Calculated properties

1. orthorhombic Rb$_{5}$Te$_{2}$Cl$_{2}$ (No. 64): r2SCAN+rVV10 first-neighbor distance r(Rb–Cl) 3.33 Å, distance between nearest tellurium atoms 3.38 Å